r²SCAN, averaged at 300 K gives LiAgPdCl6 (space group P312) a direction-averaged hole mass of 0.966 m_0.

r²SCAN+rVV10, averaged at 300 K gives Tl6O2Se (space group P31m) a direction-averaged hole mass of 0.42 m_0.

a calculation of effective masses (r²SCAN on HSE06's structure, without spin-orbit coupling) gives rhombohedral GaAlO3 (space group R-3c) a direction-averaged hole mass of 1.31 m_0, an electron effective mass for density of states calculations of 0.30 m_0, an effective electron mass mn* in the direction of lowest mass of 0.29 m_0, a maximum directional electron effective mass of 0.32 m_0, an interband spacing to the next-higher band at the electron band edge of 4.52 eV and a DOS effective mass md* for holes of 3.54 m_0.

a calculation of effective masses (r²SCAN on HSE06's structure, without spin-orbit coupling) gives orthorhombic perovskite rubidium niobate a direction-averaged hole mass of 2.11 m_0, an electron effective mass for density of states calculations of 0.79 m_0, an effective electron mass mn* in the direction of lowest mass of 0.46 m_0, a maximum directional electron effective mass of 1.27 m_0, an interband spacing to the next-higher band at the electron band edge of 0.61 eV and a DOS effective mass md* for holes of 3.70 m_0.

a calculation of effective masses (r²SCAN on HSE06+D3's structure, without spin-orbit coupling) predicts that tetragonal Cd2SeBr2 (space group I-4m2) has a direction-averaged hole mass of 1.05 m_0, an electron effective mass for density of states calculations of 0.23 m_0, an effective electron mass mn* in the direction of lowest mass of 0.22 m_0, a maximum directional electron effective mass of 0.26 m_0, an interband spacing to the next-higher band at the electron band edge of 2.48 eV and a DOS effective mass md* for holes of 2.34 m_0.

r²SCAN, averaged at 300 K predicts that orthorhombic lead titanate (space group Amm2) has a direction-averaged hole mass of 0.53 m_0.

r²SCAN+rVV10, averaged at 300 K gives tetragonal LiMnAs (space group P4/nmm) a direction-averaged hole mass of 0.83 m_0.

r²SCAN, averaged at 300 K gives trigonal Ga3AsP2 (space group P3m1) a direction-averaged hole mass of 0.411 m_0.

r²SCAN+U+rVV10, averaged at 300 K gives InCrO3 (space group R3c) a direction-averaged hole mass of 3.32 m_0.

r²SCAN+rVV10, averaged at 300 K gives rhombohedral zinc phosphorus triselenide (space group R-3) a direction-averaged hole mass of 0.69 m_0.

r²SCAN, averaged at 300 K predicts that Sr2ZnTeO6 (space group I4/m) has a direction-averaged hole mass of 2.189 m_0.

a calculation of effective masses (r²SCAN on HSE06's structure, without spin-orbit coupling) predicts that α-lithium boron nitride has a direction-averaged hole mass of 1.47 m_0, an electron effective mass for density of states calculations of 1.74 m_0, an effective electron mass mn* in the direction of lowest mass of 0.60 m_0, a maximum directional electron effective mass of 0.86 m_0, an interband spacing to the next-higher band at the electron band edge of 0.34 eV and a DOS effective mass md* for holes of 5.34 m_0.

a calculation of effective masses (r²SCAN on HSE06's structure, without spin-orbit coupling) gives trigonal YGeSbO6 (space group P312) a direction-averaged hole mass of 4.62 m_0, an electron effective mass for density of states calculations of 0.43 m_0, an effective electron mass mn* in the direction of lowest mass of 0.41 m_0, a maximum directional electron effective mass of 0.51 m_0, an interband spacing to the next-higher band at the electron band edge of 2.76 eV and a DOS effective mass md* for holes of 14.20 m_0.

a calculation of effective masses (r²SCAN on HSE06's structure, without spin-orbit coupling) predicts that cubic perovskite barium metasilicate (space group Pm-3m) has a direction-averaged hole mass of 1.57 m_0, an electron effective mass for density of states calculations of 0.27 m_0, an effective electron mass mn* in the direction of lowest mass of 0.27 m_0, a maximum directional electron effective mass of 0.27 m_0, an interband spacing to the next-higher band at the electron band edge of 3.80 eV and a DOS effective mass md* for holes of 7.94 m_0.

r²SCAN, averaged at 300 K predicts that trigonal InGaTeO6 (space group P312) has a direction-averaged hole mass of 4.931 m_0.

r²SCAN+D4, averaged at 300 K gives LaBiS2I2 (space group Pmm2) a direction-averaged hole mass of 0.85 m_0.